{"formula": "AgRbSe4", "sg": "P212121, #19", "case": "As at the Se position, position 4a, x/a = 0.14, y/b = 0.36, z/c = 0.82", "xc": "r2SCAN+rVV10 with HSE06 band edges", "(1+/0) CTL above the VBM [eV]": 0.45, "(1+/0) CTL below the CBM [eV]": 1.50, "(0/1-) CTL above the VBM [eV]": 1.02, "(0/1-) CTL below the CBM [eV]": 0.93}
{"formula": "SnSi2Ge3", "sg": "Cc, #9", "case": "neutral Sn vacancy, 36-site supercell", "xc": "DFT-r2SCAN", "average outward movement of the atoms coordinating the defect site [angstrom]": -0.228, "largest displacement of a host atom [angstrom]": 0.513}
{"formula": "AsSe2", "sg": "P21, #4", "xc": "r2SCAN+rVV10", "m*_DOS (electrons) [m_0]": 0.76, "NC (300 K) [per cm³]": 1.6e+19, "energy distance from the lowest conduction band to the next [eV]": 0.36, "effective mass of a hole (m*h) [m_0]": 1.1, "hole DOS mass mdh [m_0]": 2.8, "VB effective density of states at 300 K [per cm³]": 1.2e+20}
{"formula": "FeLa3Ca", "sg": "Pm-3m, #221", "xc": "DFT-r2SCAN", "ε2^inter(0.5 eV)": 92, "ε2^inter(0.75 eV)": 49, "ε2^inter(1 eV)": 34, "ε2^inter(1.25 eV)": 26, "ε2^inter(1.5 eV)": 20, "ε2^inter(2 eV)": 19}
{"formula": "V4CaO9", "sg": "P4/n, #85", "xc": "r2SCAN+U shifted to the HSE06 gap", "direct-transition absorption onset at α = 1 × 10⁴ cm⁻¹ [eV]": 4.11, "calculated absorption onset relative to the band gap [eV]": 0.13, "direct-transition absorption onset at α = 10 × 10⁴ cm⁻¹ [eV]": 5.59, "direct-transition absorption coefficient α(589 nm) [per μm]": 0.00, "ideal solar cell efficiency η (thickness L = 0.5 μm, direct absorption) [%]": 0.0}
{"formula": "Cs5CuP2", "sg": "P63/mmc", "xc": "r2SCAN+rVV10", "average electron effective mass [m_0]": 0.40}
{"formula": "MoW2Ta", "sg": "Fm-3m, #225", "xc": "DFT-r2SCAN", "E_f [eV/atom]": -0.07}
{"formula": "Ga4CaSrO8", "sg": "Imm2, #44", "xc": "DFT-r2SCAN", "modulus of rigidity [GPa]": 42.4, "elastic modulus [GPa]": 110, "Poisson's ratio": 0.30, "mass per unit volume [g/cm³]": 4.70, "bulk modulus [GPa]": 91.8, "elastic anisotropy (universal index)": 0.14}
{"formula": "AgK3F4", "sg": "P63/mmc, #194", "xc": "DFT-PBEsol", "remark": "doubtful: the cell and its end members may not have kept one structure", "formation energy referenced to the P63/mmc phases of AgF and KF [meV per atom]": 34.08}
{"formula": "TaNbO2N2", "sg": "C2/m", "xc": "DFT-r2SCAN", "E_hull [meV per atom]": 41, "atomization energy per atom [eV/atom]": 6.98, "mass per unit volume [g/cm³]": 6.84, "ΔEf with SOC [eV/atom]": -2.041}
{"formula": "CaMg3(CO3)4", "sg": "R32", "case": "(10-11) surface, ending in O over O and C, from the bulk band edges", "xc": "DFT-HSE06", "surface ionization energy [eV]": 7.98}
{"formula": "nickeline (NiAs)", "sg": "P63/mmc", "xc": "DFT-r2SCAN", "remark": "metallic, and in good metals electrons carry most of the heat", "K/μ": 2.58, "longitudinal acoustic velocity [km/s]": 5.35, "transverse wave speed cT [km/s]": 2.71, "Debye sound velocity vD [km/s]": 3.03, "θD [K]": 374, "minimum phonon thermal conductivity [W/m-K]": 1.0}
{"formula": "AlIrRh6", "sg": "P4/mmm, #123", "xc": "DFT-r2SCAN", "reflectivity for light of wavelength 450 nm [%]": 70, "reflectivity for light of wavelength 550 nm [%]": 77, "reflectivity for light of wavelength 633 nm [%]": 78, "reflectivity for light of wavelength 650 nm [%]": 78}
{"formula": "a-(TiO2)0.22(TeO2)0.78", "xc": "r2SCAN+rVV10", "remark": "a learned potential made the glass; this method failed its lab check; its conductivities tend to be low", "Allen-Feldman thermal conductivity at 600 K [W/m-K]": 0.703}
{"formula": "nickel ditelluride", "sg": "P63mc, #186", "xc": "r2SCAN+rVV10", "remark": "metallic, and in good metals electrons carry most of the heat", "K/μ": 3.30, "longitudinal acoustic velocity [km/s]": 3.03, "transverse wave speed cT [km/s]": 1.41, "Debye sound velocity vD [km/s]": 1.59, "θD [K]": 165, "minimum phonon thermal conductivity [W/m-K]": 0.40}
{"formula": "C17H16ClN3O2", "sg": "P-1", "xc": "r2SCAN+rVV10", "electron m* at 3° relative to the a axis [m_0]": 3.9, "effective electron mass at 20° to the [01−1] direction [m_0]": 14, "effective electron mass at 4° to the [111] direction [m_0]": 40}
{"formula": "Pt5IrWTa", "sg": "Amm2, #38", "xc": "DFT-r2SCAN", "cell volume per atom [Å³/atom]": 15.3}
{"formula": "NiV6P", "sg": "P-3, #147", "xc": "PBEsol+DMFT", "largest paramagnetic-state d-shell local moment at long times [μB]": 0.247, "largest instantaneous d-shell moment m_inst [μB]": 1.884, "effective mass enhancement": 1.293}
{"formula": "Zn3Ag2Mg2", "sg": "C2/m, #12", "xc": "DFT-r2SCAN", "ρλ figure of merit along the worst transport axis [×10⁻¹⁶ Ω m²]": 13.6}
{"formula": "BaP2(11-1) surface", "sg": "P21/c, #14", "xc": "r2SCAN+rVV10", "surface energy per unit area [J/m²]": 0.73}
{"formula": "P-62m TaN (10-11)/Pm-3m CsPbF3 (100) junction", "xc": "r2SCAN+rVV10", "shortest film–substrate distance [angstrom]": 1.96, "interface dipole [eV]": 0.85}
{"formula": "Cu4ScY3", "sg": "P4/mmm, #123", "xc": "DFT-r2SCAN", "width of the photon-energy range with hyperbolic dispersion [eV]": 0.00, "mean ε2 over 800–2500 nm (interband only, no Drude term)": 31}
{"formula": "Pd5Ni3", "sg": "Im-3m, #229", "case": "double counting: fixed, bands: r2scan, kelvin: 600", "xc": "r2SCAN+DMFT at 600 K with a fixed double counting, paramagnetic", "DMFT bandgap Eg in the PM phase [eV]": 0.0, "largest long-lived local moment along one axis in paramagnetic DMFT [μB]": 0.56, "largest unscreened (instantaneous) local moment along one axis within DMFT [μB]": 1.05}
{"formula": "PtPd2ZrSc2", "sg": "Immm, #71", "xc": "DFT (LDA)", "calculated VBM–CBM gap [eV]": 0.00}